Computed values

formula	space group	method	result
HfSeTe	P2/m, #10	r2SCAN+D3(BJ)	volume of the conventional unit cell 168.6 Å³; number of atoms in the cell 6; volume per atom 28.10 Å³
PCl9	P4/nmm	r2SCAN+D4	unit cell volume (20 atoms) 584.6 Å³
BiAuF6	Fm-3m, #225	r2SCAN meta-GGA	unit-cell volume (Z = 4) 649.5 Å³
Sn3ZnO4	Pmm2	rVV10	conventional cell volume 146.8 Å³; number of formula units Z 1; volume per atom 18.35 Å³
IrCaN	P42/mmc, #131	r2SCAN meta-GGA	volume of the unit cell 99.36 Å³; number of formula units Z 2
1T-PdTe2	-	SevenNet-l3i5 (machine-learned potential)	volume of the unit cell (Z = 1) 75.88 Å³
ZrSe3	P21/m	GFN1-xTB (tight binding)	volume of the conventional unit cell 175.7 Å³; number of atoms in the cell 8
NbMo2	I4/mmm	SevenNet-l3i5 (machine-learned potential)	volume of the conventional unit cell 99.64 Å³; number of atoms in the cell 6
MgCd3S3Te	Amm2, #38	DFT (PBEsol)	unit cell volume 339.0 Å³; number of formula units Z 2
ordered In0.25Ga0.5Al0.25As	Amm2, #38	PET-OMat-S (machine-learned potential)	unit cell volume 402.6 Å³; number of atoms in the cell 16
MoMn3N4	C2/m, #12	r2SCAN meta-GGA	conventional cell volume 1538 Å³; number of formula units Z 20
Ba2Ra4As3I3	P-1	HSE06 hybrid DFT	volume of the conventional unit cell 537.6 Å³; number of atoms in the cell 12
Dy5As4S	I4/m	r2SCAN meta-GGA	cell volume 474.6 Å³; number of atoms in the cell 20
CdNiLa2O6	R-3, #148	DFT (PBEsol)	unit cell volume (hexagonal axes) 374.2 Å³; number of atoms in the cell 30
PdC2	Pa-3	r2SCAN meta-GGA	unit cell volume (12 atoms) 123.2 Å³
Cd2AuSn	F-43m	PET-OMAD-S (machine-learned potential)	unit cell volume 337.9 Å³; number of formula units Z 4; volume per atom 21.12 Å³
Al4Cu2Ta3	C2/m, #12	r2SCAN meta-GGA	unit cell volume (Z = 2) 272.8 Å³
NaLi3Cl4	Pm-3m	DFT (PBE)	unit-cell volume 151.0 Å³; number of atoms in the cell 8
VMnRb2Br6	P21/c, #14	r2SCAN+U+rVV10	cell volume V (20 atoms) 587.8 Å³; volume per atom 29.39 Å³
SnTi3	Pm-3n, #223	DFT (PBEsol)	volume of the unit cell (Z = 2) 138.7 Å³; volume per atom 17.34 Å³
TaP	R3m, #160	DFT (PBEsol)	unit cell volume (hexagonal axes) 187.4 Å³; number of atoms in the cell 12; volume per atom 15.62 Å³
W2YbLiO8	P2/c, #13	B3LYP	cell volume V 297.8 Å³; number of formula units Z 2; volume per atom 12.41 Å³
MoNbS4	R3m, #160	GFN1-xTB (tight binding)	volume of the unit cell (hexagonal axes, 18 atoms) 301.8 Å³
CuRhZn2	P4mm, #99	optB88-vdW	conventional cell volume (4 atoms) 53.25 Å³
TaGe3	I4/mmm, #139	r2SCAN meta-GGA	unit cell volume (8 atoms) 136.6 Å³
GaIn2Zn2	P4/mbm, #127	r2SCAN meta-GGA	conventional cell volume 202.5 Å³; number of formula units Z 2
Pb2SrBr5Cl	Cm, #8	r2SCAN meta-GGA	cell volume V (Z = 2) 629.0 Å³
Pd15Mg4Sb	P4/mmm, #123	r2SCAN meta-GGA	cell volume V (Z = 1) 308.0 Å³
HfTiO4	P21/c	MACE-MPA-0 (machine-learned potential)	unit cell volume (12 atoms) 139.9 Å³
Cu6GdO8I	Fm-3m, #225	r2SCAN+U	cell volume V 803.8 Å³; number of atoms in the cell 64; volume per atom 12.56 Å³
Nb5Ti5Si6	Amm2, #38	r2SCAN meta-GGA	cell volume (32 atoms) 497.6 Å³
GaAl3N2PAs	Cm, #8	DFT (PBEsol)	volume of the conventional unit cell 245.6 Å³; number of atoms in the cell 16; volume per atom 15.35 Å³